Calculated properties

Ag₂TiS₃ (space group Cmce, orthorhombic) was studied in evGW0 from r2SCAN, where its least direct gap by evGW0 equals 1.32 eV.

Zn₃BeSe₄ (space group I-42m, tetragonal) was studied in evGW0 from r2SCAN, where its least direct gap by evGW0 equals 3.55 eV.